DFT results

According to r²SCAN, Nb12NiGa3 [Pmmm, No. 47] has a per-atom electron population of the occupied Ga(4p) states of 2.3 and a gallium 4p band centre (filled states only, Fermi level at zero) of -2.76 eV.

At the r²SCAN level, Nb2IrB2 [P4/mbm] shows a per-atom electron population of the occupied Nb(4d) states of 4.1, a niobium 4d band centre (filled states only, Fermi level at zero) of -3.48 eV, a per-atom electron population of the occupied Ir(5d) states of 7.7, an iridium 5d band centre (filled states only, Fermi level at zero) of -4.11 eV, a per-atom electron population of the occupied B(2p) states of 2.6 and a boron 2p band centre (filled states only, Fermi level at zero) of -4.36 eV.

At the r2SCAN+U ΔSCF, scaled to measurement level, Sr4PI5 [C2/m, No. 12] shows an estimated energy of the first Ce³⁺ 4f–5d absorption band of 2.60 eV.

At the r²SCAN level, Ta2Re [I4/mmm, No. 139] shows a formation energy of -0.41 eV atom⁻¹.

At the HSE level, Mn(H2PO4)2·2H2O (011) [P2_1/c, No. 14] (a half layer of H4O2 termination above O, PO, H, HO, O, a half layer of H4O2 and H, from the bulk band edges) shows a VBM depth below vacuum of 6.19 eV.

According to r²SCAN, La3NiAlS7 [P6_3, No. 173] has a total magnetic moment per atom of 0.00 μB per atom.

According to OFR2, Cu3In2Ge [P6/mmm, No. 191] has a formation energy of 0.05 eV atom⁻¹.

According to HSE, MoCu2Au2 [P-3m1, No. 164] (same cell size and shape as MoPd2Au2) has an average DOS within approximately ±0.2 eV of the Fermi level of 0.463 states/eV per atom.

At the HSE level, ZnMnO3 [R-3, No. 148] shows a largest atomic magnetic moment of 2.62 μB and a μ_0M_s of 0.72 T.

At the HSE level, tetragonal WO3 [P4/nmm, No. 129] shows a computed direct gap Eg,dir of 1.730 eV. Experiment gives WO3 (P21/c) a smallest direct gap of 3.5 eV (direct optical gap, photoelectrochemical).

At the r2SCAN+rVV10 level, Ag4AuBr5 [R3m] shows an electron DOS mass mde of 0.14 m₀, an effective conduction band density of states (300 K) of 1.4e+18 per cm³, an energy difference between the first and second conduction bands of 1.09 eV, a hole effective mass of 0.63 m₀, a mdh* of 1.6 m₀ and a Nv at 300 K of 4.9e+19 per cm³.

According to r2SCANh, Ba6SrPdSn8O24 [Amm2] has a total magnetic moment per atom of 0.00 μB per atom.

According to r²SCAN, Ca(N3)2 [Fddd, No. 70] has a linear pressure coefficient of Eg of 26.4 meV/GPa, a computed V(dE_g/dV) of -1.28 eV, a computed hydrostatic deformation potential of the lowest direct gap (dE/d ln V) of -1.28 eV and a K of 48.5 GPa. Measurements on Ca(N3)2 (Fddd) find a bulk modulus of 31 GPa.

At the r2SCAN+rVV10 level, a random substitutional alloy of TeS (S fraction 0.067) [P3_121, No. 152] shows a mean separation between nearest-neighbor tellurium atoms of 2.85 Å and an average Te–S nearest-neighbor distance of 2.49 Å.

At the r2SCAN+rVV10 level, cubic CaF2(110) on cubic SiGe(110), coincidence cell 2 shows an interfacial work of separation of 0.613 J m-2, a minimum distance across the interface d_min of 1.68 Å and a dipole potential step across the interface of -2.10 eV.

At the HSE06 + spin-orbit coupling level, conduction-band electrons in LuSBr [Pmmn, No. 59] shows a max. power factor/τ (T = 300 K) of 16 ×10¹⁰ W/(m K² s), a max. power factor/τ (T = 600 K) of 48 ×10¹⁰ W/(m K² s) and a max. power factor/τ (T = 900 K) of 76 ×10¹⁰ W/(m K² s).